{"compound": "P6/mmm NdGa2(10-11) on P42/mnm TiO2(110)", "method": "r2SCAN+rVV10", "remark": "this method failed a lab check: work of separation", "interface separation energy [J m-2]": 1.35}
{"compound": "P-4m2 AlGaAs2(100) [zincblende (110)] on I-42d CuAlSe2(110)", "method": "r2SCAN+rVV10", "interface separation energy [J m-2]": 1.55, "shortest interfacial contact distance [Å]": 2.33, "interface dipole [eV]": -0.0451}
{"compound": "P6/mmm SrAg5(11-21) on Pmc21 AlInN2(010) [wurtzite (10-10)]", "method": "r2SCAN+rVV10", "remark": "this method failed a lab check: work of separation", "interface separation energy [J m-2]": 1.91}
{"compound": "F-43m BN(110) on Pnma ThSe2(100)", "method": "r2SCAN+rVV10", "interface separation energy [J m-2]": 0.24, "shortest interfacial contact distance [Å]": 2.72, "interface dipole [eV]": 0.37}